Computed values

r2SCAN-L gives a neutral aluminum vacancy defect (Vac(Al)) in ordered Hf2Ga0.5Al0.5N (No. 187) (32-atom cell) a DOS within ~0.4 eV of E_F of 0.401 states/eV per atom.
PBEsol predicts that a scandium substitutional on gold (Sc(Au)) in NiAs-type AuSn (1 in 16) has a DOS within ~0.4 eV of E_F of 0.387 states/eV per atom.